We ran r2SCAN+rVV10 shifted to the HSE06 gap on Cl4NaRbSr (space group P21/m, monoclinic) and found that its refractive index along the b axis at 589 nm is 1.60, its n (λ = 589 nm, E at 20° to a) is 1.61 and its n (λ = 589 nm, E at 32° to c) is 1.62. We ran r2SCAN+U on CoCr3O12Y4 (space group P-1, triclinic) and found that its hydrostatic pressure coefficient of the energy gap is 4.4 meV/GPa, its calculated band gap volume deformation potential is -0.90 eV, its calculated change in the smallest direct energy gap per unit volumetric strain is -1.23 eV, its d ln M/d ln V is 0.54 and its bulk modulus of elasticity is 205 GPa. When AlGeTe3 (space group P-31m, trigonal) is calculated with r2SCAN+rVV10, the exfoliation energy is 15.9 meV/Å^2, the E_exf per atom is 66 meV atom⁻¹ and the exfoliation energy from a more stable stacking is 17.0 meV/Å^2. When Ca2CuIrN2 (space group Pmmm, orthorhombic) is calculated with PET-OMat-S (machine-learned potential), the volume per atom is 16 Å^3/atom.